Simulation summary

VZr2Se2S4 (C2/m, no. 12) | DFT-r2SCAN (remark: another spin order may be lower) | net moment: 1.03 μB/formula unit
BaLa23V7BO48 (Pm) | DFT-HSE06 (remark: the magnetic order is undecided) | net moment: 13.00 μB/formula unit
orthorhombic LaYO3 (Pnma) | DFT-r2SCAN | net moment: 0.00 μB/formula unit
intermetallic CoPdNi2 (P4/mmm, no. 123) | DFT-PBEsol | net moment: 3.21 μB/formula unit
intermetallic CoNiAgIr (Pmm2, no. 25) | DFT-r2SCAN (remark: another spin order may be lower) | net moment: 3.67 μB/formula unit
cesium rubidium fluoride CsRb3F4 (Pm-3m, no. 221) | DFT-PBE | net moment: 0.00 μB/formula unit
barium copper oxide BaCu2O4 (Cmmm, no. 65) | r²SCAN+rVV10 | net moment: 0.00 μB/formula unit
sodium manganese oxide Na2MnO2 (C2/c, no. 15) | PBE+U | net moment: 0.00 μB/formula unit
CsCoBr3 (C2/m) | r²SCAN+U+rVV10 | net moment: 0.00 μB/formula unit
HfTeSe4 (P2/m, no. 10) | r²SCAN+rVV10 | net moment: 0.00 μB/formula unit
silver iodide AgI (F-43m, no. 216) | r²SCAN+D4 | net moment: 0.00 μB/formula unit
potassium manganese bromide KMnBr4 (P-1, no. 2) | DFT-r2SCAN | net moment: 4.00 μB/formula unit
intermetallic Ti4Mn3Ru (Pmmm, no. 47) | DFT-r2SCAN (remark: doubtful) | net moment: 2.15 μB/formula unit
Bi4NbO7Cl3 (Pc, no. 7) | r²SCAN+rVV10 | net moment: 0.00 μB/formula unit
MnFe2C (P21/c) | DFT-r2SCAN (remark: another spin order may be lower) | net moment: 6.14 μB/formula unit
intermetallic Mn2GaAl (I4/mmm, no. 139) | DFT-r2SCAN | net moment: 0.00 μB/formula unit